Task: estimate the r2SCAN+rVV10 result for orthorhombic BrHgI3K2 in Ama2.
Answer: electrons per atom (filled shells, K 3p) 6.0, band centre from the valence band top (filled shells, K 3p) -12.47 eV, electrons per atom (filled shells, Hg 5d) 10, band centre from the valence band top (filled shells, Hg 5d) -5.65 eV, electrons per atom (filled shells, I 5p) 5.6 and band centre from the valence band top (filled shells, I 5p) -0.92 eV